Simulation summary

cubic Mn₂WGa (space group Fm3̄m)
functional: r2SCAN meta-GGA
mean Bader effective charge Q_B of Mn: 0.27 e
mean Bader effective charge Q_B of W: -0.28 e
mean Bader effective charge Q_B of Ga: -0.27 e

orthorhombic Tl₂SrThCl₈ (space group Pmmm)
functional: r2SCAN+rVV10
mean Bader effective charge Q_B of Tl: 0.77 e
mean Bader effective charge Q_B of Sr: 1.66 e
mean Bader effective charge Q_B of Th: 2.65 e
mean Bader effective charge Q_B of Cl: -0.73 e

hexagonal Sc₃Ru₃GeAs₂ (space group P6̄2m)
functional: r2SCAN meta-GGA
mean Bader effective charge Q_B of Sc: 1.61 e
mean Bader effective charge Q_B of Ru: -0.70 e
mean Bader effective charge Q_B of Ge: -0.16 e
mean Bader effective charge Q_B of As: -1.29 e

triclinic TlAg₂SnCl₈ (space group P1̄)
functional: r2SCAN+rVV10
mean Bader effective charge Q_B of Tl: 0.97 e
mean Bader effective charge Q_B of Ag: 0.67 e
mean Bader effective charge Q_B of Sn: 2.11 e
mean Bader effective charge Q_B of Cl: -0.55 e

monoclinic Mn₂TeI₈ (space group C2/m)
functional: r2SCAN+U+rVV10
mean Bader effective charge Q_B of Mn: 1.16 e
mean Bader effective charge Q_B of Te: 0.83 e
mean Bader effective charge Q_B of I: -0.39 e

monoclinic Sr₂Cu₂Ga₃ (space group C2/m)
functional: r2SCAN meta-GGA
mean Bader effective charge Q_B of Sr: 1.35 e
mean Bader effective charge Q_B of Cu: -0.58 e
mean Bader effective charge Q_B of Ga: -0.51 e

monoclinic Fe₅Pd₅Pt₂ (space group C2/m)
functional: r2SCAN meta-GGA
mean Bader effective charge Q_B of Fe: 0.67 e
mean Bader effective charge Q_B of Pd: -0.35 e
mean Bader effective charge Q_B of Pt: -0.79 e

orthorhombic LaNiRh (space group Imma)
functional: r2SCAN meta-GGA
mean Bader effective charge Q_B of La: 1.25 e
mean Bader effective charge Q_B of Ni: -0.39 e
mean Bader effective charge Q_B of Rh: -0.86 e

tetragonal Hf₂MnRu (space group P4/mmm)
functional: r2SCAN meta-GGA
mean Bader effective charge Q_B of Hf: 1.27 e
mean Bader effective charge Q_B of Mn: -0.72 e
mean Bader effective charge Q_B of Ru: -1.81 e

orthorhombic ZrNbW (space group Imma)
functional: r2SCAN meta-GGA
mean Bader effective charge Q_B of Zr: 1.35 e
mean Bader effective charge Q_B of Nb: -0.05 e
mean Bader effective charge Q_B of W: -1.30 e

cubic LaIrGe (space group P2₁3)
functional: r2SCAN meta-GGA
mean Bader effective charge Q_B of La: 1.58 e
mean Bader effective charge Q_B of Ir: -1.48 e
mean Bader effective charge Q_B of Ge: -0.09 e

orthorhombic NiRh₂Te₂ (space group Ibam)
functional: r2SCAN meta-GGA
mean Bader effective charge Q_B of Ni: 0.00 e
mean Bader effective charge Q_B of Rh: -0.20 e
mean Bader effective charge Q_B of Te: 0.20 e